According to r2SCAN meta-GGA, Ba$_{2}$Pt$_{5}$Si$_{4}$ (#12) has a mean Bader charge (Ba) of 1.36 e, a mean Bader charge (Pt) of -1.36 e and a mean Bader charge (Si) of 1.02 e.
At the r²SCAN+rVV10 level, Cl$_{12}$Ga$_{2}$Pb$_{5}$ (#12) shows a mean Bader charge (Pb) of 1.36 e, a mean Bader charge (Ga) of 0.71 e and a mean Bader charge (Cl) of -0.69 e.
According to r2SCAN meta-GGA, AuCu$_{9}$Pt$_{2}$ (#123) has a mean Bader charge (Pt) of -0.69 e, a mean Bader charge (Cu) of 0.22 e and a mean Bader charge (Au) of -0.57 e.
According to r2SCAN meta-GGA, AuGaIn (#216) has a mean Bader charge (Au) of -1.09 e, a mean Bader charge (In) of 0.70 e and a mean Bader charge (Ga) of 0.40 e.
According to r2SCAN meta-GGA, Ge$_{2}$MnZr$_{2}$ (#127) has a mean Bader charge (Zr) of 1.36 e, a mean Bader charge (Mn) of 0.14 e and a mean Bader charge (Ge) of -1.43 e.
According to r2SCAN meta-GGA, La7Ir4Pd (Cm) has a mean Bader charge (La) of 1.31 e, a mean Bader charge (Ir) of -1.93 e and a mean Bader charge (Pd) of -1.47 e.
At the r2SCAN meta-GGA level, AgF$_{6}$MgRh (#163) shows a mean Bader charge (Ag) of 0.86 e, a mean Bader charge (Mg) of 1.79 e, a mean Bader charge (Rh) of 1.64 e and a mean Bader charge (F) of -0.72 e.
At the r²SCAN+rVV10 level, BaS$_{4}$SiSn (#11) shows a mean Bader charge (Ba) of 1.53 e, a mean Bader charge (Sn) of 1.13 e, a mean Bader charge (Si) of 2.72 e and a mean Bader charge (S) of -1.34 e.